DFT results

| formula | symmetry | method | result |
|---|---|---|---|
| Co1 Sb1 Zn1 | F-43m, cubic | DFT (PBEsol) | lowest Γ-point phonon frequency excluding acoustic modes (imaginary reported as negative) 157.6 cm^-1; electron-phonon interaction constant lambda 0.407; mean free path le of conduction electrons at 300 K 6.738 nm |
| Zr2NbRuN4 | Pmm2 | PET-OMat-S (machine-learned potential) | lowest Γ-point phonon frequency excluding acoustic modes (imaginary reported as negative) -42.31 cm^-1 |